First-principles data

## Sr<sub>3</sub>La<sub>2</sub>PuTe<sub>6</sub> (C2/m)
r2SCAN+rVV10 results
net magnetization: 0.0 Bohr magnetons per atom

## CsAl<sub>3</sub>SnSb<sub>2</sub> (Ama2)
r2SCAN results
net magnetization: 0.0 Bohr magnetons per atom